Simulation summary

| Compound | Symmetry | Functional | Magnetic moment [μB/formula unit] |
|---|---|---|---|
| GaS | R-3m | r²SCAN+rVV10 | 0.00 |
| monoclinic LiLa2YTa2O8F4 | C2/c, No. 15 | DFT-r2SCAN | 0.00 |